First-principles data

| Formula | Space group | Method | Result |
|---|---|---|---|
| CoHf4N2 | Cmcm | DFT (r2SCAN) | hafnium 5d occupation number per atom 2.8; DOS-weighted average of E − EF over occupied Hf 5d states -2.82 eV; cobalt 3d occupation number per atom 7.8; DOS-weighted average of E − EF over occupied Co 3d states -2.23 eV; nitrogen 2p occupation number per atom 4.1; DOS-weighted average of E − EF over occupied N 2p states -5.26 eV |
| Fr2NaBi | P63/mmc | r2SCAN+rVV10 | bismuth 6s occupation number per atom 1.9; mean energy of the filled bismuth 6s states measured from the valence band edge -9.11 eV; bismuth 6p occupation number per atom 4.6; mean energy of the filled bismuth 6p states measured from the valence band edge -0.40 eV |
| C8H8BF2LiN2O4 | P21/m | r2SCAN+rVV10 | boron 2p occupation number per atom 0.9; mean energy of the filled boron 2p states measured from the valence band edge -6.81 eV; carbon 2p occupation number per atom 2.6; mean energy of the filled carbon 2p states measured from the valence band edge -4.15 eV; oxygen 2p occupation number per atom 4.6; mean energy of the filled oxygen 2p states measured from the valence band edge -3.38 eV |
| PtFe2 | I41/amd | DFT (r2SCAN) | iron 3d occupation number per atom 6.6; DOS-weighted average of E − EF over occupied Fe 3d states -3.05 eV; platinum 5d occupation number per atom 9.1; DOS-weighted average of E − EF over occupied Pt 5d states -3.98 eV |